Computed values

r²SCAN+rVV10 run on In(O2)F4 (space group C2/m) finished: elastic constant (C44) = 18.0 GPa, elastic constant (C55) = 22.0 GPa, elastic constant (C66) = 22.2 GPa, elastic constant (C15) = 2.4 GPa, elastic constant (C25) = 0.0 GPa, elastic constant (C35) = 22.1 GPa
the study of a defect (r²SCAN, against HSE06's band edges) run on Be4PoTe3 (space group P-43m), interstitial hydrogen finished: defect's formation energy in mid-gap, under the growth that favours it = 1.83 eV
r²SCAN + spin-orbit coupling run on NiRh7 (space group Fm-3m) finished: orbital moments (spins along a, Ni) = 0.059 μB
r²SCAN+rVV10 run on hexagonal BaAg5(10-10) on a monoclinic NbAs2(001) substrate finished: work of separation = 2.16 J/m², shortest distance across = 2.47 Å, contact potential = -2.29 eV
r²SCAN run on Bi2In4S9 (space group P-3c1) finished: hole Frohlich coupling = 1.65, hole polaron binding = 57 meV, hole polaron mass = 1.8 m_e, mean longitudinal polar phonon = 34 meV
r²SCAN+U run on NiRhNbO6 (space group P42nm) finished: calculated least direct gap = 0.39 eV
HSE06 + spin-orbit coupling run on Ag2CrO4 (space group Fd-3m), valence-band holes finished: Seebeck coefficient at 900 K (doping 1e+18 per cm³) = 798 μV/K, Seebeck coefficient at 900 K (doping 1e+19 per cm³) = 600 μV/K, Seebeck coefficient at 900 K (doping 1e+20 per cm³) = 403 μV/K, Seebeck coefficient at 900 K (doping 1e+21 per cm³) = 217 μV/K
r²SCAN run on Sr2ZnAl3 (space group Cm), (010) surface, 11.7 Å film finished: work function = 3.30 eV